Q: What does r²SCAN give for La5NS4 [R-3m]?
A: The La 5d PDOS at EF (states/eV/La atom) is 0.65, the La 4f PDOS at EF (states/eV/La atom) is 0.15, the N 2p PDOS at EF (states/eV/N atom) is 0.075 and the S 3p PDOS at EF (states/eV/S atom) is 0.058.

Task: estimate the r²SCAN result for CaLaAu4Zn2 [P4/mmm].
Answer: Ca 3d PDOS at EF (states/eV/Ca atom) 0.41, La 5d PDOS at EF (states/eV/La atom) 0.95, La 4f PDOS at EF (states/eV/La atom) 0.12, Au 5d PDOS at EF (states/eV/Au atom) 0.052 and Zn 3d PDOS at EF (states/eV/Zn atom) 0.004

Task: estimate the r²SCAN result for Co4GeN [C2/c].
Answer: Co 3d PDOS at EF (states/eV/Co atom) 0.65, Ge 4s PDOS at EF (states/eV/Ge atom) 0.019, Ge 4p PDOS at EF (states/eV/Ge atom) 0.088 and N 2p PDOS at EF (states/eV/N atom) 0.099

Task: estimate the r2SCAN+rVV10 result for CsYbInTe3 [Cmcm].
Answer: Yb 5d PDOS at EF (states/eV/Yb atom) 0.025, Yb 4f PDOS at EF (states/eV/Yb atom) 2.94, In 5s PDOS at EF (states/eV/In atom) 0.13, In 5p PDOS at EF (states/eV/In atom) 0.042, Te 5s PDOS at EF (states/eV/Te atom) 0.006 and Te 5p PDOS at EF (states/eV/Te atom) 0.050

Task: estimate the r²SCAN result for SrMg2Ga4Al [R-3m].
Answer: Sr 4d PDOS at EF (states/eV/Sr atom) 0.54, Ga 4s PDOS at EF (states/eV/Ga atom) 0.12, Ga 4p PDOS at EF (states/eV/Ga atom) 0.37 and Al 3p PDOS at EF (states/eV/Al atom) 0.27

Task: estimate the r²SCAN result for La6Pt3Ge [P21/m].
Answer: La 5d PDOS at EF (states/eV/La atom) 1.07, La 4f PDOS at EF (states/eV/La atom) 0.11, Pt 5d PDOS at EF (states/eV/Pt atom) 0.10, Ge 4s PDOS at EF (states/eV/Ge atom) 0.022 and Ge 4p PDOS at EF (states/eV/Ge atom) 0.32

Q: What does r²SCAN give for UB2C [R-3m, rhombohedral]?
A: The U 6d PDOS at EF (states/eV/U atom) is 0.14, the U 5f PDOS at EF (states/eV/U atom) is 0.82, the B 2p PDOS at EF (states/eV/B atom) is 0.041 and the C 2p PDOS at EF (states/eV/C atom) is 0.035.

Q: What does r²SCAN give for NbTiZrHf [P4mm, tetragonal]?
A: The Hf 5d PDOS at EF (states/eV/Hf atom) is 1.09, the Zr 4d PDOS at EF (states/eV/Zr atom) is 1.27, the Ti 3d PDOS at EF (states/eV/Ti atom) is 0.96 and the Nb 4d PDOS at EF (states/eV/Nb atom) is 0.88.

Q: What does r²SCAN give for Ga9Ir4Ti11 [Cmmm, orthorhombic]?
A: The Ti 3d PDOS at EF (states/eV/Ti atom) is 0.59, the Ir 5d PDOS at EF (states/eV/Ir atom) is 0.17, the Ga 4s PDOS at EF (states/eV/Ga atom) is 0.012 and the Ga 4p PDOS at EF (states/eV/Ga atom) is 0.13.

Task: estimate the r²SCAN result for Mo3Nb2Ti3 [Immm, orthorhombic].
Answer: Ti 3d PDOS at EF (states/eV/Ti atom) 1.18, Nb 4d PDOS at EF (states/eV/Nb atom) 1.01 and Mo 4d PDOS at EF (states/eV/Mo atom) 1.03

Task: estimate the r²SCAN result for InPt9Hf2 [P4/mmm, tetragonal].
Answer: Hf 5d PDOS at EF (states/eV/Hf atom) 0.075, Pt 5d PDOS at EF (states/eV/Pt atom) 0.41, In 5s PDOS at EF (states/eV/In atom) 0.019 and In 5p PDOS at EF (states/eV/In atom) 0.070

Q: What does r²SCAN give for PdCu4S4 [I-42m, tetragonal]?
A: The Cu 3d PDOS at EF (states/eV/Cu atom) is 0.42, the Pd 4d PDOS at EF (states/eV/Pd atom) is 1.02 and the S 3p PDOS at EF (states/eV/S atom) is 0.72.

Q: What does r²SCAN give for In3Ga8Sn [R3m]?
A: The In 5s PDOS at EF (states/eV/In atom) is 0.17, the In 5p PDOS at EF (states/eV/In atom) is 0.26, the Ga 4s PDOS at EF (states/eV/Ga atom) is 0.12, the Ga 4p PDOS at EF (states/eV/Ga atom) is 0.32, the Sn 5s PDOS at EF (states/eV/Sn atom) is 0.097 and the Sn 5p PDOS at EF (states/eV/Sn atom) is 0.44.

Task: estimate the r²SCAN result for CuLaSiN [P4/nmm, tetragonal].
Answer: La 5d PDOS at EF (states/eV/La atom) 0.27, La 4f PDOS at EF (states/eV/La atom) 0.072, Cu 3d PDOS at EF (states/eV/Cu atom) 0.098, Si 3p PDOS at EF (states/eV/Si atom) 0.25 and N 2p PDOS at EF (states/eV/N atom) 0.091

Task: estimate the r²SCAN result for Zn2RhSc8 [C2/m, monoclinic].
Answer: Sc 3d PDOS at EF (states/eV/Sc atom) 0.70, Rh 4d PDOS at EF (states/eV/Rh atom) 0.25 and Zn 3d PDOS at EF (states/eV/Zn atom) 0.018

Q: What does r²SCAN give for InLa [Cmcm, orthorhombic]?
A: The La 5d PDOS at EF (states/eV/La atom) is 1.17, the La 4f PDOS at EF (states/eV/La atom) is 0.050, the In 5s PDOS at EF (states/eV/In atom) is 0.020 and the In 5p PDOS at EF (states/eV/In atom) is 0.39.